HfPtNiSi2 in I-4m2 was studied in PBEsol+DMFT, where its largest lasting moment of a d shell in the paramagnet equals 0.126 μB, its largest instantaneous moment of a d shell equals 0.970 μB and its mass enhancement of the quasiparticles equals 1.177.

Within DFT-r2SCAN, one hafnium and one zirconium atom with their lattice sites swapped in HfZr4N in C2/c (charge: 0) is found to have an energy to exchange two nearby atoms of -0.04 eV.